formula  space group  method  result
RbKSe  No. 62  r2SCAN+rVV10  unit cell volume 421.7 Å³; number of formula units Z 4
ordered Cs₀.₅K₀.₅CdAs  No. 156  DFT-r2SCAN  unit-cell volume (6 atoms) 214.3 Å³
Sn2Te5  C2/m  DFT-r2SCAN  unit cell volume 516.0 Å³; number of atoms in the cell 14; volume per atom 36.86 Å³
Sn2CO2  I-4m2  LDA+U  unit cell volume 140.7 Å³; number of formula units Z 2; volume per atom 14.07 Å³
Sn₅Pb₄Si₃  No. 156  PET-OMat-S (machine-learned potential)  unit cell volume 412.3 Å³; number of formula units Z 1
In₂Ga₂TeS₅  No. 8  BEEF-vdW  cell volume 524.3 Å³; number of formula units Z 2; volume per atom 26.21 Å³
rock-salt scandium phosphide  -  DFT-PBE  cell volume V 150.2 Å³; number of formula units Z 4
antifluorite dicalcium germanide  -  PET-MAD-S 1.6 (machine-learned potential)  volume of the unit cell 370.6 Å³; number of formula units Z 4
hafnium monosilicide (HfSi)  No. 63  DFT-PBEsol  conventional cell volume (8 atoms) 133.0 Å³; volume per atom 16.62 Å³
TaNbC  No. 157  DFT-PBEsol  volume of the conventional unit cell (Z = 3) 123.0 Å³
TlAg₂I₃  No. 115  r2SCAN+rVV10  volume of the unit cell (6 atoms) 210.7 Å³
Pt₇InSb₂  No. 139  r2SCAN+rVV10  unit cell volume (20 atoms) 357.0 Å³